Ti8Fe6IrPt [I4/mmm] / HISS / unit cell volume: 421.7 Å³ / number of formula units Z: 2
tetragonal Ba3SiO5 [I4/mcm] / r²SCAN / volume of the conventional unit cell (Z = 4): 600.5 Å³
orthorhombic NbO2I [Pnma] / r2SCAN+D4 / unit cell volume: 313.1 Å³ / number of formula units Z: 4
Zn2SnSiN4 [Pc] / r2SCAN+rVV10 / volume of the unit cell (16 atoms): 187.2 Å³
rhombohedral CdTe [R3m] / HSE06+D3 / volume of the conventional unit cell (hexagonal axes): 1004 Å³ / number of atoms in the cell: 30
tetragonal AgPt2O6 [P4_2/mnm] / r²SCAN / unit cell volume: 201.8 Å³ / number of formula units Z: 2 / volume per atom: 11.21 Å³
cubic GdNiBi [F-43m] / r²SCAN / volume of the conventional unit cell: 274.1 Å³ / number of atoms in the cell: 12 / volume per atom: 22.84 Å³
trigonal NaGeO6I [P312] / PBEsol+D3(BJ) / conventional cell volume: 110.1 Å³ / number of atoms in the cell: 9
rhombohedral Mg2Zn3O5 [R3m] / rigid-ion Morse (force field) / unit cell volume (hexagonal axes): 355.0 Å³ / number of formula units Z: 3
antifluorite Li2S [Fm-3m] / r2SCAN+rVV10 / unit cell volume: 182.5 Å³ / number of formula units Z: 4 / volume per atom: 15.21 Å³
monoclinic MgZnSn2O6 [Pm] / rigid-ion Morse (force field) / unit cell volume: 233.0 Å³ / number of formula units Z: 2
tetragonal Nb2N [P4_2/mnm] / WC / cell volume V: 81.38 Å³ / number of formula units Z: 2 / volume per atom: 13.56 Å³